Formula	Space group	Theory	Result
HfScCo₄Si₄	Cmmm, #65	PET-OMAD-S (machine-learned potential)	G_VRH 99.01 GPa; modulus of elasticity (Hill average) 250.2 GPa; ω_max(Γ) of the simulation cell 513.5 cm⁻¹; alloy formation enthalpy from the I4/mmm parent compounds ScCo₂Si₂ and HfCo₂Si₂ -1.684 meV atom⁻¹; ν (Hill average) 0.263; polycrystalline longitudinal sound velocity 6.521 km/s
ordered In₀.₅Ga₀.₅N	I-42d, #122	PET-OMAD-S (machine-learned potential)	G_VRH 72.16 GPa; modulus of elasticity (Hill average) 187.0 GPa; elastic stiffness coefficient c11 214.7 GPa; elastic stiffness coefficient c12 123.4 GPa; elastic stiffness coefficient c13 124.2 GPa; elastic stiffness coefficient c33 201.2 GPa
CoAl₃	P4/mmm, #123	EAM (force field)	G_VRH 37.81 GPa; modulus of elasticity (Hill average) 99.07 GPa; elastic stiffness coefficient c11 152.0 GPa; elastic stiffness coefficient c12 53.92 GPa; elastic stiffness coefficient c13 69.53 GPa; elastic stiffness coefficient c33 101.8 GPa
delafossite CuAlO2	R-3m	PBEsol	G_VRH 82.48 GPa; modulus of elasticity (Hill average) 215.0 GPa; ω_max(Γ) of the simulation cell 753.7 cm⁻¹; ν (Hill average) 0.303; polycrystalline longitudinal sound velocity 7.553 km/s; polycrystalline shear wave velocity 4.012 km/s